Task: estimate the PET-OMat-S (machine-learned potential) result for In₂AuNi (P2/m).
Answer: unit cell volume (12 atoms) 243.8 Å³

Task: estimate the HSE06 result for strontium stannate (R3̄c).
Answer: unit cell volume (hexagonal axes) 396.1 Å³, number of atoms in the cell 30 and volume per atom 13.20 Å³

Task: estimate the r2SCAN+rVV10 result for CaHSeI (P63mc).
Answer: unit cell volume (Z = 2) 232.6 Å³

Task: estimate the r2SCAN+rVV10 result for Mo₃TiS₂Te₆ (P3m1).
Answer: unit cell volume (12 atoms) 287.5 Å³

Q: What does r²SCAN give for AlB2-type HfB2 (P6/mmm)?
A: The unit cell volume is 29.64 Å³, the number of atoms in the cell is 3 and the volume per atom is 9.880 Å³.

Task: estimate the WC result for perovskite KTO.
Answer: unit cell volume (Z = 1) 63.28 Å³

Task: estimate the PBEsol result for AlGa₆P₃Sb₄ (R3m).
Answer: unit cell volume (hexagonal axes) 1045 Å³ and number of formula units Z 3

Q: What does PBE give for CaMgAg2 (Fm-3m)?
A: The unit cell volume is 356.0 Å³ and the number of formula units Z is 4.

Task: estimate the r2SCAN+U result for InNiLa₂O₆ (P2₁/c).
Answer: unit cell volume (Z = 2) 259.2 Å³ and volume per atom 12.96 Å³

Q: What does r²SCAN give for Sc₂AgNaS₄ (C2/m)?
A: The unit cell volume is 316.2 Å³ and the number of formula units Z is 2.

Q: What does r²SCAN give for Cs4RaU3O12 (Im-3)?
A: The unit cell volume is 754.4 Å³ and the number of formula units Z is 2.

Q: What does HSEsol give for Fe2Ni3Pt (P4/mmm) (remark: doubtful: it relaxed to a cell whose proportions differ from the given one's by over 8%)?
A: The unit cell volume is 71.82 Å³ and the number of atoms in the cell is 6.

Task: estimate the MACE-MPA-0 (machine-learned potential) result for CuNb (P6₃/mmc).
Answer: unit cell volume 67.40 Å³ and number of atoms in the cell 4

Q: What does MACE-MPA-0 (machine-learned potential) give for molybdenum monocarbide (P6₃/mmc)?
A: The unit cell volume is 41.23 Å³ and the number of atoms in the cell is 4.

Task: estimate the r²SCAN result for In₅ZnCo₆ (Cmmm).
Answer: unit cell volume 355.2 Å³ and number of formula units Z 2

Q: What does r²SCAN give for ZnPd₂Ca₈ (Cm)?
A: The unit cell volume (Z = 2) is 695.2 Å³.

Task: estimate the PBEsol result for Ga₄P₂AsSb (R3m).
Answer: unit cell volume (hexagonal axes) 545.8 Å³ and number of formula units Z 3

Q: What does r²SCAN give for Ga₃Fe₅Ge₂ (C2/m)?
A: The unit cell volume is 262.4 Å³, the number of atoms in the cell is 20 and the volume per atom is 13.12 Å³.

Q: What does r²SCAN give for NH₄Sn₂I₅ (I222)?
A: The unit cell volume (24 atoms) is 892.6 Å³.

Q: What does PBE give for NaCl-type barium sulphide?
A: The unit cell volume is 266.9 Å³, the number of formula units Z is 4 and the volume per atom is 33.36 Å³.

Q: What does r²SCAN give for Hf2TiNi2Pd2As4 (Pm)?
A: The unit cell volume is 180.5 Å³, the number of formula units Z is 1 and the volume per atom is 16.41 Å³.

Task: estimate the r2SCAN+rVV10 result for W5Mo3 (P4/mmm).
Answer: unit cell volume 125.5 Å³, number of formula units Z 1 and volume per atom 15.69 Å³

Task: estimate the r²SCAN result for La₄PAsSb₂ (P2/m).
Answer: unit cell volume 255.6 Å³, number of formula units Z 1 and volume per atom 31.95 Å³

Q: What does MACE-MPA-0 (machine-learned potential) give for InLa₂NaTe₄ (P2/m)?
A: The unit cell volume (Z = 1) is 297.0 Å³.